Simulation summary

Compound & Space group & Functional & Remark & Result \\
\hline
NiAu2CuSn4 & C2/m & DFT-PBEsol & - & formation energy -0.22 eV/atom \\
crystalline Zr3VN4 on amorphous ZrO2 with 2 O/nm² between them & - & DFT-r2SCAN & a learned potential made the glass; this method failed its lab check & effective work function 3.786 eV \\
Al7 Zn5 & Pmm2, No. 25 & DFT-r2SCAN & - & unscreened plasma energy of free electrons 9.53 eV; least unscreened plasma energy over polarisations 9.01 eV; lowest plasmon 14.86 eV; plasmonic quality −ε1/ε2 at 633 nm 0.85; sunlight absorbed by an opaque piece 12 %; daylight through a 10 nm film 8 % \\
Au1 Ba1 Ga1 Ni1 & R3m, No. 160 & DFT-HSE06 & - & density of states within about 0.2 eV of the Fermi level 0.566 states/eV per atom; mean Fermi velocity 5.018 10⁵ m/s \\